{"compound": "CsMg4BiSb2", "space_group": "P4/mmm", "method": "r²SCAN+rVV10 shifted to the HSE06 gap", "computed absorption edge offset above E_g [eV]": 0.91, "direct absorption onset at α = 10 μm⁻¹ [eV]": 2.59, "α_dir(589 nm) [per μm]": 1.2, "theoretical maximum power conversion efficiency of a 0.5 μm thick solar cell from direct absorption [%]": 12.4}
{"compound": "MgSn4", "space_group": "I4/mmm", "method": "DFT-r2SCAN", "computed bandgap [eV]": 0.00}
{"compound": "film of Td-WTe2(001) on cubic GaP(110)", "method": "r²SCAN+rVV10", "remark": "this method failed a lab check: work of separation", "work of separation per unit area [J/m²]": 0.26}
{"compound": "Zn2Ti3O8", "space_group": "P4_332", "system": "In-for-Ti substitution", "method": "r²SCAN, against HSE06's band edges", "acceptor charge transition level referenced to the VBM [eV]": 1.00, "depth of the defect's deepest level from the nearer band edge [eV]": 1.00, "defect-related photoluminescence (PL) peak energy [eV]": 2.31, "classical energy barrier to non-radiative capture at the defect [eV]": 1.21}
{"compound": "CsMg2Cd2P3", "space_group": "R-3m", "method": "MACE-MPA-0 (machine-learned potential)", "mean atomic volume [Å^3/atom]": 25.9}
{"compound": "La2FeC4", "space_group": "Ibam", "method": "DFT-r2SCAN", "shear modulus [GPa]": 44.7, "Young's modulus of elasticity [GPa]": 117, "ν": 0.31, "density [g/cm3]": 5.93, "bulk modulus of elasticity [GPa]": 104, "A^U": 0.55}
{"compound": "Ac6PuO12", "space_group": "R-3", "method": "r²SCAN+U", "onset of opposite-spin states below the top of the valence band [eV]": 0.29, "opposite-spin conduction band edge above the CBM [eV]": 0.73}
{"compound": "Zn2TeSe", "space_group": "R3m", "system": "F-for-Te substitution", "method": "DFT-HSE06", "trap level E_t − E_v (+/−) [eV]": 1.38, "trap depth E_c − E_t (+/−) [eV]": 0.16}
{"compound": "La2FeCo", "space_group": "R3m", "method": "r²SCAN+SOC", "Co orbital moment for magnetization along the c axis [Bohr magnetons]": 0.049, "orbital moment per Co atom (M ∥ a) [Bohr magnetons]": 0.044}
{"compound": "Mg3HgSe4", "space_group": "P-43m", "system": "(110) surface, ending in Mg2Se2 over MgHgSe2, from the bulk band edges", "method": "DFT-HSE06", "conduction band minimum below the vacuum level [eV]": 4.18}
{"compound": "KLi6TaO6", "space_group": "R-3m", "method": "DFT-r2SCAN", "dimensionless Fröhlich hole–phonon coupling constant": 4.46, "binding energy E_pol of a hole polaron [meV]": 353, "effective mass of the hole polaron [m_e]": 6.7, "average longitudinal optical (LO) phonon energy [meV]": 75}
{"compound": "CdI2 on PbI2", "method": "HSE06 with r²SCAN's spin-orbit shift", "computed band gap E_g of PbI2 [eV]": 2.54, "computed band gap E_g of CdI2 [eV]": 3.12}
{"compound": "tetragonal Mo3B2(100)/monoclinic MgV2O6(001)", "method": "r²SCAN+rVV10 with HSE06 band edges", "remark": "this method failed a lab check: a barrier's change between two metals on one substrate", "electron Schottky barrier [eV]": 0.682, "hole Schottky barrier [eV]": 3.30}
{"compound": "CoBi3", "space_group": "P2_1/c", "method": "r²SCAN+rVV10", "Co spin moment magnitude (with SOC) [Bohr magnetons]": 0.72}
{"compound": "Ti3CoAu", "space_group": "Cmcm", "method": "DFT-r2SCAN", "magnetic moment on the cobalt atom [Bohr magnetons]": -1.40, "magnetic moment on the gold atom [Bohr magnetons]": 0.06}
{"compound": "SnSTe", "space_group": "Pmc2_1", "method": "HSE06+D3(BJ)", "remark": "doubtful: it includes the strain energy of another functional's geometry", "E_f [eV/atom]": -0.31}
{"compound": "orthorhombic calcium bismuth tantalate", "system": "vacant O site, 4a site at (0, 0.33, 0.43)", "method": "r²SCAN with HSE06 band edges", "remark": "further charges may be stable", "trap level E_t − E_v (2+/+) [eV]": 3.69, "trap depth E_c − E_t (2+/+) [eV]": 0.56, "trap level E_t − E_v (+/0) [eV]": 4.02, "donor ionization energy (+/0) [eV]": 0.23}
{"compound": "AcHCl2", "space_group": "P2_1/m", "method": "DFT-r2SCAN", "electron mass parallel to the b-axis [m_e]": 0.85, "conduction-band effective mass along c [m_e]": 2.3, "conduction-band effective mass along the bc-plane normal [m_e]": 21}
{"compound": "Ba5Bi2P", "space_group": "C2/c", "method": "r²SCAN+rVV10", "transport spin polarisation [%]": -78}
{"compound": "AgHg2InSe4", "space_group": "Cm", "method": "r²SCAN+SOC", "remark": "The undoped crystal's own electrons and holes change the coefficient by 10 μV/K or more up to 10¹⁹ per cm³ at 300 K, up to 10²⁰ at 600 K and up to 10²⁰ at 900 K, and the second set's often at heavier doping and lower temperature too. Those values, of which some even have their sign reversed, hang on the gap, and on giving electrons and holes the same relaxation time. r2SCAN usually makes a gap too narrow. HSE06 gives these bands a gap of 0.23 eV", "thermopower S at room temperature (undoped, direction of third-highest electrical conductivity) [μV/K]": -81, "thermopower S at 600 K (undoped, direction of third-highest electrical conductivity) [μV/K]": -95, "thermopower S at 900 K (undoped, direction of third-highest electrical conductivity) [μV/K]": -102}
{"compound": "Gd2S3-type yttrium oxide", "space_group": "Pnma", "system": "(001)-plane biaxial strain: -0.8%", "method": "DFT-r2SCAN", "lattice parameter along the a axis [Å]": 5.929, "b lattice parameter [Å]": 3.290, "unit-cell edge length c [Å]": 13.03, "density [g/cm3]": 5.901, "average nearest-neighbour interatomic distance [Å]": 2.260, "shortest O–neighbor distance in the first coordination shell [Å]": 2.212, "lab value": "unstrained Y2O3 (bixbyite, Ia-3): density = 5.04 g/cm³"}
{"compound": "AgNiGaF6", "space_group": "P-31c", "method": "r²SCAN+U", "volume magnetization μ_0M [T]": 0.19}
{"compound": "wurtzite gallium nitride", "system": "Ca-S pair (Ca_Ga–S_N)", "method": "DFT-r2SCAN", "binding energy for Ca_Ga⁰ + S_N⁺ → (Ca_Ga-S_N)⁺ (positive if bound) [eV]": 0.26, "binding energy for Ca_Ga⁻ + S_N⁺ → (Ca_Ga-S_N)⁰ (positive if bound) [eV]": 0.46}
{"compound": "Ag2GaBS4", "space_group": "I-4", "method": "DFT-r2SCAN", "computed bandgap [eV]": 2.09}